Within revPBE, Heusler Ru2TiSn (Fm-3m, No. 225) is found to have a formation energy of -0.5 eV atom⁻¹.